{"formula": "AsBe2P3Si2", "sg": "C2", "xc": "r2SCAN", "binding energy of a hydrogen-like donor [meV]": 53.9, "orbital radius of a hydrogen-like donor [Å]": 13.2, "static permittivity that screens a point charge": 10.1}
{"formula": "Ac2O3", "sg": "Ia-3", "xc": "r2SCAN", "binding energy of a hydrogen-like donor [meV]": 37.9, "orbital radius of a hydrogen-like donor [Å]": 12.7, "static permittivity that screens a point charge": 14.7}